Computed values

- ordered Zr0.5Ti2.5N2 (space group C2/m): PBEsol, quasi-harmonic to first order, at constant pressure, with the electrons' part, if any heat capacity at constant pressure at 300 K by PBEsol 98.5 J/(mol K)